compound  space group  theory  result
CsKRb2Li4Te4  I4mm  optPBE-vdW  volume per atom 33.0 Å^3/atom
K4La3PuTe8  R-3m  r2SCAN+rVV10  formation energy from the elements -1.67 eV/atom